Computed values

Calculations on the Se 3d XPS peak of ordered Mg0.5Zn0.5Se (I-42d) (reference: 2H-NbSe2, in space group 194) with r2SCAN meta-GGA yield a binding energy from the valence band top of 53.00 eV, a binding energy shift of -0.10 eV, an initial state part of the shift of -1.14 eV and a screening part of the shift of 1.05 eV. With GGA-PBEsol, we obtain for Mg2MoO4 (C2/c) a formation energy of -2.1 eV per atom. With r²SCAN+rVV10, we obtain for the (015) Sc3SbS surface (Pnma) a work function of 3.4 eV. Calculations on La2Pt2Sb (P4/mbm) with r2SCAN meta-GGA (remark: metallic, and in good metals electrons carry most of the heat) yield a bulk over shear modulus of 3.44, a longitudinal sound speed of 3.47 km/s, a transverse sound speed of 1.59 km/s, a mean sound speed of 1.79 km/s, a Debye temperature of 183 K and a minimum lattice thermal conductivity of 0.43 W/(m K).